According to r2SCAN+SOC, CaMgGe (P-62m) (remark: The undoped crystal's own electrons and holes change the coefficient by 10 μV/K or more up to 10¹⁸ per cm³ at 300 K, up to 10¹⁹ at 600 K and up to 10²⁰ at 900 K, and the second set's often at heavier doping and lower temperature too. Those values, of which some even have their sign reversed, hang on the gap, and on giving electrons and holes the same relaxation time. r2SCAN usually makes a gap too narrow. HSE06 gives these bands a gap of 0.24 eV) has a σ/τ (undoped, 300 K) of 0.16 ×10¹⁸ per Ω m s, a σ/τ (undoped, 600 K) of 0.87 ×10¹⁸ per Ω m s and a σ/τ (undoped, 900 K) of 2.3 ×10¹⁸ per Ω m s. According to r2SCAN+SOC, Ag1 Cu1 In2 Te4 (I-42m, tetragonal) (remark: The undoped crystal's own electrons and holes change the coefficient by 10 μV/K or more up to 10¹⁸ per cm³ at 300 K, up to 10¹⁹ at 600 K and up to 10²⁰ at 900 K, and the second set's often at heavier doping and lower temperature too. Those values, of which some even have their sign reversed, hang on the gap, and on giving electrons and holes the same relaxation time. r2SCAN usually makes a gap too narrow. HSE06 gives these bands a gap of 0.52 eV) has a σ/τ (undoped, 300 K) of 0.12 ×10¹⁸ per Ω m s, a σ/τ (undoped, 600 K) of 0.70 ×10¹⁸ per Ω m s and a σ/τ (undoped, 900 K) of 2.0 ×10¹⁸ per Ω m s. According to r2SCAN+SOC, Al1 As3 Sr3 (Cmce, orthorhombic) (remark: The undoped crystal's own electrons and holes change the coefficient by 10 μV/K or more up to 10¹⁸ per cm³ at 900 K, and the second set's often at heavier doping and lower temperature too. Those values hang on the gap, and on giving electrons and holes the same relaxation time. r2SCAN usually makes a gap too narrow. HSE06 gives these bands a gap of 1.52 eV) has an intrinsic σ/τ along the a axis at 600 K of 1.5e-05 ×10¹⁸ per Ω m s, an intrinsic σ/τ along the a axis at 900 K of 0.0015 ×10¹⁸ per Ω m s, a σ_b/τ (undoped, 600 K) of 2.3e-05 ×10¹⁸ per Ω m s, a σ_b/τ (undoped, 900 K) of 0.0028 ×10¹⁸ per Ω m s, an intrinsic c-axis conductivity normalised by the relaxation time τ at 600 K of 3.1e-05 ×10¹⁸ per Ω m s and an intrinsic c-axis conductivity normalised by the relaxation time τ at 900 K of 0.0035 ×10¹⁸ per Ω m s. At the r2SCAN+SOC level, Ag1 Pb1 Pr1 (P6₃mc, hexagonal) (remark: The undoped crystal's own electrons and holes change the coefficient by 10 μV/K or more up to 10²⁰ per cm³ at 300 K, up to 10²⁰ at 600 K and up to 10²⁰ at 900 K, and the second set's often at heavier doping and lower temperature too. Those values, of which some even have their sign reversed, hang on the overlap, and on giving electrons and holes the same relaxation time. r2SCAN can close a real gap. In the DFT code and without spin-orbit coupling, HSE06 gives these bands no gap) shows a σ/τ (undoped, 300 K) of 41 ×10¹⁸ per Ω m s, a σ/τ (undoped, 600 K) of 42 ×10¹⁸ per Ω m s and a σ/τ (undoped, 900 K) of 44 ×10¹⁸ per Ω m s. According to HSE06+SOC, Be1 Hg1 Se2 (I-42d, tetragonal) has an intrinsic σ/τ along the a axis at 900 K of 8.3e-05 ×10¹⁸ per Ω m s and an intrinsic c-axis conductivity normalised by the relaxation time τ at 900 K of 6.7e-05 ×10¹⁸ per Ω m s. At the HSE06+SOC level, K1 Se3 (C2, monoclinic) shows a σ/τ (undoped, 600 K) of 9.1e-05 ×10¹⁸ per Ω m s and a σ/τ (undoped, 900 K) of 0.0066 ×10¹⁸ per Ω m s. At the HSE06+SOC level, As2 K2 Ni1 (Cmcm, orthorhombic) shows a σ/τ (undoped, 900 K) of 0.0048 ×10¹⁸ per Ω m s. At the r2SCAN+SOC level, P1 Ru1 Ta1 (Pnma, orthorhombic) (remark: The undoped crystal's own electrons and holes change the coefficient by 10 μV/K or more up to 10²¹ per cm³ at 300 K, up to 10²¹ at 600 K and up to 10²¹ at 900 K, and the second set's often at heavier doping and lower temperature too. Those values, of which some even have their sign reversed, hang on the overlap, and on giving electrons and holes the same relaxation time. r2SCAN can close a real gap. HSE06 gives these bands no gap) shows an intrinsic σ/τ along the a axis at 300 K of 96 ×10¹⁸ per Ω m s, an intrinsic σ/τ along the a axis at 600 K of 95 ×10¹⁸ per Ω m s, an intrinsic σ/τ along the a axis at 900 K of 94 ×10¹⁸ per Ω m s, a σ_b/τ (undoped, 300 K) of 91 ×10¹⁸ per Ω m s, a σ_b/τ (undoped, 600 K) of 92 ×10¹⁸ per Ω m s and a σ_b/τ (undoped, 900 K) of 95 ×10¹⁸ per Ω m s. At the HSE06+SOC level, Mo1 Ni1 P2 (P6₃/mmc, hexagonal) shows a σ/τ (undoped, 300 K) of 230 ×10¹⁸ per Ω m s, a σ/τ (undoped, 600 K) of 230 ×10¹⁸ per Ω m s and a σ/τ (undoped, 900 K) of 230 ×10¹⁸ per Ω m s. According to HSE06+SOC, BiAuSeS (R3m) has an intrinsic σ/τ along the a axis at 600 K of 0.012 ×10¹⁸ per Ω m s, an intrinsic σ/τ along the a axis at 900 K of 0.21 ×10¹⁸ per Ω m s, an intrinsic c-axis conductivity normalised by the relaxation time τ at 600 K of 0.0067 ×10¹⁸ per Ω m s and an intrinsic c-axis conductivity normalised by the relaxation time τ at 900 K of 0.12 ×10¹⁸ per Ω m s. According to HSE06+SOC, Os1 Si1 Zr1 (Pnma, orthorhombic) has an intrinsic c-axis conductivity normalised by the relaxation time τ at 300 K of 3.5 ×10¹⁸ per Ω m s, an intrinsic c-axis conductivity normalised by the relaxation time τ at 600 K of 10 ×10¹⁸ per Ω m s and an intrinsic c-axis conductivity normalised by the relaxation time τ at 900 K of 17 ×10¹⁸ per Ω m s. According to HSE06+SOC, α-La₂S₃ has an intrinsic σ/τ along the a axis at 900 K of 0.00019 ×10¹⁸ per Ω m s, a σ_b/τ (undoped, 900 K) of 0.00018 ×10¹⁸ per Ω m s and an intrinsic c-axis conductivity normalised by the relaxation time τ at 900 K of 0.00018 ×10¹⁸ per Ω m s. According to r2SCAN+SOC, Cu1 Hf1 S4 Y1 (Imma, orthorhombic) (remark: The undoped crystal's own electrons and holes change the coefficient by 10 μV/K or more up to 10¹⁹ per cm³ at 600 K and up to 10²⁰ at 900 K, and the second set's often at heavier doping and lower temperature too. Those values, of which some even have their sign reversed, hang on the gap, and on giving electrons and holes the same relaxation time. r2SCAN usually makes a gap too narrow. HSE06 gives these bands a gap of 0.99 eV) has an intrinsic σ/τ along the a axis at 300 K of 0.0082 ×10¹⁸ per Ω m s, an intrinsic σ/τ along the a axis at 600 K of 0.28 ×10¹⁸ per Ω m s, an intrinsic σ/τ along the a axis at 900 K of 1.2 ×10¹⁸ per Ω m s, a σ_b/τ (undoped, 300 K) of 0.0046 ×10¹⁸ per Ω m s, a σ_b/τ (undoped, 600 K) of 0.19 ×10¹⁸ per Ω m s and a σ_b/τ (undoped, 900 K) of 0.91 ×10¹⁸ per Ω m s. According to r2SCAN+SOC, Ag2 In2 S1 Se3 (C2, monoclinic) (remark: The undoped crystal's own electrons and holes change the coefficient by 10 μV/K or more up to 10¹⁸ per cm³ at 600 K and up to 10¹⁹ at 900 K, and the second set's often at heavier doping and lower temperature too. Those values, of which some even have their sign reversed, hang on the gap, and on giving electrons and holes the same relaxation time. r2SCAN usually makes a gap too narrow. HSE06 gives these bands a gap of 1.15 eV) has an intrinsic electrical conductivity in the most conductive direction divided by the relaxation time at 600 K of 0.010 ×10¹⁸ per Ω m s, an intrinsic electrical conductivity in the most conductive direction divided by the relaxation time at 900 K of 0.15 ×10¹⁸ per Ω m s, a second-largest eigenvalue of the σ/τ tensor at zero doping and 600 K of 0.0080 ×10¹⁸ per Ω m s, a second-largest eigenvalue of the σ/τ tensor at zero doping and 900 K of 0.12 ×10¹⁸ per Ω m s, an undoped conductivity-to-relaxation-time ratio in the third most conductive principal direction at 600 K of 0.0078 ×10¹⁸ per Ω m s and an undoped conductivity-to-relaxation-time ratio in the third most conductive principal direction at 900 K of 0.12 ×10¹⁸ per Ω m s. At the HSE06+SOC level, Ge1 Sb2 Se4 (R-3m, rhombohedral) shows an intrinsic σ/τ along the a axis at 300 K of 0.0022 ×10¹⁸ per Ω m s, an intrinsic σ/τ along the a axis at 600 K of 0.12 ×10¹⁸ per Ω m s, an intrinsic σ/τ along the a axis at 900 K of 0.70 ×10¹⁸ per Ω m s, an intrinsic c-axis conductivity normalised by the relaxation time τ at 300 K of 0.00095 ×10¹⁸ per Ω m s, an intrinsic c-axis conductivity normalised by the relaxation time τ at 600 K of 0.044 ×10¹⁸ per Ω m s and an intrinsic c-axis conductivity normalised by the relaxation time τ at 900 K of 0.25 ×10¹⁸ per Ω m s. At the r2SCAN+SOC level, In1 Sn1 Te1 (R-3m, rhombohedral) (remark: The undoped crystal's own electrons and holes change the coefficient by 10 μV/K or more up to 10¹⁸ per cm³ at 300 K, up to 10¹⁹ at 600 K and up to 10¹⁹ at 900 K, and the second set's often at heavier doping and lower temperature too. Those values, of which some even have their sign reversed, hang on the gap, and on giving electrons and holes the same relaxation time. r2SCAN usually makes a gap too narrow. HSE06 gives these bands a gap of 0.20 eV) shows a σ/τ (undoped, 300 K) of 0.27 ×10¹⁸ per Ω m s, a σ/τ (undoped, 600 K) of 0.93 ×10¹⁸ per Ω m s and a σ/τ (undoped, 900 K) of 2.0 ×10¹⁸ per Ω m s. According to r2SCAN+SOC, Cu1 Mg1 P2 Y1 (P3m1, trigonal) (remark: The undoped crystal's own electrons and holes change the coefficient by 10 μV/K or more up to 10¹⁹ per cm³ at 600 K and up to 10¹⁹ at 900 K, and the second set's often at heavier doping and lower temperature too. Those values hang on the gap, and on giving electrons and holes the same relaxation time. r2SCAN usually makes a gap too narrow. HSE06 gives these bands a gap of 0.77 eV) has an intrinsic σ/τ along the a axis at 300 K of 0.0020 ×10¹⁸ per Ω m s, an intrinsic σ/τ along the a axis at 600 K of 0.24 ×10¹⁸ per Ω m s, an intrinsic σ/τ along the a axis at 900 K of 1.5 ×10¹⁸ per Ω m s, an intrinsic c-axis conductivity normalised by the relaxation time τ at 300 K of 0.0011 ×10¹⁸ per Ω m s, an intrinsic c-axis conductivity normalised by the relaxation time τ at 600 K of 0.12 ×10¹⁸ per Ω m s and an intrinsic c-axis conductivity normalised by the relaxation time τ at 900 K of 0.69 ×10¹⁸ per Ω m s. At the HSE06+SOC level, BaSb (P-62m) shows a σ/τ (undoped, 300 K) of 0.00011 ×10¹⁸ per Ω m s, a σ/τ (undoped, 600 K) of 0.042 ×10¹⁸ per Ω m s and a σ/τ (undoped, 900 K) of 0.41 ×10¹⁸ per Ω m s. At the HSE06+SOC level, orthorhombic Sb2Se3 (Pnma) shows an intrinsic σ/τ along the a axis at 900 K of 0.00072 ×10¹⁸ per Ω m s, a σ_b/τ (undoped, 900 K) of 0.0095 ×10¹⁸ per Ω m s and an intrinsic c-axis conductivity normalised by the relaxation time τ at 900 K of 0.0035 ×10¹⁸ per Ω m s. According to HSE06+SOC, Ba2InAsS5 (Cmc21) has an intrinsic σ/τ along the a axis at 900 K of 0.00015 ×10¹⁸ per Ω m s, a σ_b/τ (undoped, 900 K) of 4.1e-06 ×10¹⁸ per Ω m s and an intrinsic c-axis conductivity normalised by the relaxation time τ at 900 K of 3.5e-05 ×10¹⁸ per Ω m s. At the r2SCAN+SOC level, O2 S3 Sb2 Sr2 (C2/m, monoclinic) shows a σ/τ (undoped, 600 K) of 2.4e-05 ×10¹⁸ per Ω m s and a σ/τ (undoped, 900 K) of 0.0031 ×10¹⁸ per Ω m s. At the r2SCAN+SOC level, β-MoGe₂ (I4/mmm, tetragonal) (remark: The undoped crystal's own electrons and holes change the coefficient by 10 μV/K or more up to 10²⁰ per cm³ at 300 K, up to 10²¹ at 600 K and up to 10²¹ at 900 K, and the second set's often at heavier doping and lower temperature too. Those values, of which some even have their sign reversed, hang on the overlap, and on giving electrons and holes the same relaxation time. HSE06 gives these bands no gap) shows an intrinsic σ/τ along the a axis at 300 K of 80 ×10¹⁸ per Ω m s, an intrinsic σ/τ along the a axis at 600 K of 85 ×10¹⁸ per Ω m s, an intrinsic σ/τ along the a axis at 900 K of 94 ×10¹⁸ per Ω m s, an intrinsic c-axis conductivity normalised by the relaxation time τ at 300 K of 130 ×10¹⁸ per Ω m s, an intrinsic c-axis conductivity normalised by the relaxation time τ at 600 K of 140 ×10¹⁸ per Ω m s and an intrinsic c-axis conductivity normalised by the relaxation time τ at 900 K of 160 ×10¹⁸ per Ω m s. At the r2SCAN+SOC level, As2 S3 (C2/m, monoclinic) (remark: The undoped crystal's own electrons and holes change the coefficient by 10 μV/K or more up to 10¹⁹ per cm³ at 900 K, and the second set's often at heavier doping and lower temperature too. Those values hang on the gap, and on giving electrons and holes the same relaxation time. r2SCAN usually makes a gap too narrow) shows a σ/τ (undoped, 600 K) of 0.0014 ×10¹⁸ per Ω m s and a σ/τ (undoped, 900 K) of 0.056 ×10¹⁸ per Ω m s. At the HSE06+SOC level, marcasite-type RuP₂ (Pnnm, orthorhombic) shows an intrinsic σ/τ along the a axis at 600 K of 0.00040 ×10¹⁸ per Ω m s, an intrinsic σ/τ along the a axis at 900 K of 0.022 ×10¹⁸ per Ω m s, a σ_b/τ (undoped, 600 K) of 0.00037 ×10¹⁸ per Ω m s, a σ_b/τ (undoped, 900 K) of 0.021 ×10¹⁸ per Ω m s, an intrinsic c-axis conductivity normalised by the relaxation time τ at 600 K of 0.00036 ×10¹⁸ per Ω m s and an intrinsic c-axis conductivity normalised by the relaxation time τ at 900 K of 0.020 ×10¹⁸ per Ω m s.